Q: What does r2SCAN meta-GGA give for LaCeIr4 [F-43m]?
A: The cell volume (24 atoms) is 449.8 Å³.

Task: estimate the HISS result for LiAgGa₂S₄ [#121].
Answer: unit-cell volume (Z = 2) 326.9 Å³